DFT results

Crystal & Symmetry & Theory & States at the Fermi level [per eV per atom] \\
\hline
hexagonal intermetallic La3Mg3Pd2Au & P-62m & DFT-r2SCAN & 0.67 \\